formula  symmetry  theory  result
AuPt5Hf2  No. 189  r2SCAN  unit cell volume (24 atoms) 393.1 Å³
MoNiB  Pnma  r2SCAN  unit cell volume 122.4 Å³; number of formula units Z 4
In4Al2B2Sb3As5  Pm  PET-OMAD-S+D3(BJ) (machine-learned potential)  unit cell volume (Z = 1) 383.7 Å³
Pt2As  No. 129  PBE  unit cell volume 103.3 Å³; number of formula units Z 2; volume per atom 17.22 Å³
ScAgS2  No. 122  WC  unit cell volume (16 atoms) 372.1 Å³
Zr3O  No. 167  LDA  unit cell volume (hexagonal axes) 409.6 Å³; number of atoms in the cell 24
FeBa2O3  No. 1  r2SCAN+U  unit cell volume (18 atoms) 331.6 Å³
InPdPtSc  No. 216  rev-vdW-DF2  unit cell volume (Z = 4) 282.1 Å³
FeY6Sb2  No. 25  r2SCAN+rVV10  unit cell volume 490.0 Å³; number of formula units Z 2
BeF2  No. 131  PBE  unit cell volume (18 atoms) 370.1 Å³
Be2Ge2P3Bi  No. 5  optB86b-vdW  unit cell volume 316.6 Å³; number of formula units Z 2; volume per atom 19.78 Å³
Ta2Sc2KN5  No. 166  r2SCAN+rVV10  unit cell volume (hexagonal axes, Z = 3) 358.2 Å³
MoVN2  No. 123  AM05  unit cell volume (4 atoms) 37.11 Å³
In2AgCuS4  No. 82  r2SCAN+SOC  unit cell volume (Z = 2) 365.0 Å³; volume per atom 22.82 Å³
MnLa2SiF4  No. 129  r2SCAN+U  unit cell volume 248.8 Å³; number of formula units Z 2
Sr8InN4  R-3m  PET-OMAD-S (machine-learned potential)  unit cell volume (hexagonal axes, Z = 3) 1199 Å³
BiSbSe3  No. 12  PBE+D3(BJ)  unit cell volume 532.7 Å³; number of atoms in the cell 20
Ti3MnFe8Ga4  P4mm  r2SCAN  unit cell volume 207.0 Å³; number of formula units Z 1
Zn2Cu5Mn4Sr  No. 127  PBE  unit cell volume 374.2 Å³; number of formula units Z 2
In2Au2Mg  No. 164  r2SCAN  unit cell volume 106.2 Å³; number of formula units Z 1
Al4CuAs3TeSe  No. 44  r2SCAN  unit cell volume 469.4 Å³; number of formula units Z 2; volume per atom 23.47 Å³
Cr3Rh5  Amm2  r2SCAN  unit cell volume (16 atoms) 216.6 Å³; volume per atom 13.54 Å³
HgW8  No. 139  r2SCAN+SOC  unit cell volume (18 atoms) 294.6 Å³
Mg3RuPd2InGe2  Amm2  PET-MAD-S 1.6 (machine-learned potential)  unit cell volume 301.4 Å³; number of atoms in the cell 18
PdCs7P2  No. 63  r2SCAN  unit cell volume 2902 Å³; number of formula units Z 4; volume per atom 72.55 Å³
BeMgSe2  No. 122  PET-MAD-S 1.6+D3(BJ) (machine-learned potential)  unit cell volume (16 atoms) 335.6 Å³; volume per atom 20.97 Å³
SnGe3S2Te2  No. 8  PET-OMat-S (machine-learned potential)  unit cell volume (16 atoms) 419.6 Å³
Hf2N2Se  No. 12  SOGGA11  unit cell volume 148.8 Å³; number of atoms in the cell 10; volume per atom 14.88 Å³
Ca2Ge3O8  No. 12  r2SCAN  unit cell volume 302.6 Å³; number of formula units Z 2
Al6In2Sb5As3  No. 156  PBEsol  unit cell volume (16 atoms) 450.3 Å³
HfTe2  No. 164  LDA  unit cell volume 82.91 Å³; number of atoms in the cell 3
Sr2ON2  I41/amd  HSE06  unit cell volume (40 atoms) 648.0 Å³